Computed values

trigonal Cu7Si2 in P-3m1 by DFT (r2SCAN) -> magnetic moment per atom 0.00 μB/atom
trigonal NiMnAsO6 in P-31c by r²SCAN+U -> shear modulus μ 89.4 GPa, elastic modulus 229 GPa, transverse contraction ratio 0.28, density ρ 5.46 g/cc, incompressibility K 165 GPa, universal elastic anisotropy (AU) 0.41
monoclinic Mg3Au4Al7 in C2/m by DFT (r2SCAN) -> hyperbolic bandwidth 0.00 eV, average interband contribution to Im(ε) in the 800–2500 nm range 57
a-Ta0.6Si0.2N0.2 by DFT (r2SCAN) (remark: a learned potential made the glass; some cells are partly ordered) -> density ρ 13.0 g/cc
tetragonal MgTeO4 in I-4 by HISS (remark: doubtful) -> direction-averaged hole mass mh (harmonic mean) 5.581 m₀
orthorhombic K2Na(O2)2 in Ibam by DFT (r2SCAN) (remark: the magnetic order is undecided) -> magnetic moment per atom 0.14 μB/atom
hexagonal Sr2Mg6Sn3 in P-62m by PET-MAD-S 1.6 (machine-learned potential) -> enthalpy of formation -0.38 eV/atom
tetragonal RuPtGa2 in P4/mmm by DFT (r2SCAN) -> ruthenium 4d occupation number per atom 7.5, occupied Ru 4d band center relative to the Fermi level -2.72 eV, platinum 5d occupation number per atom 9.0, occupied Pt 5d band center relative to the Fermi level -4.39 eV, gallium 4s occupation number per atom 1.0, occupied Ga 4s band center relative to the Fermi level -8.30 eV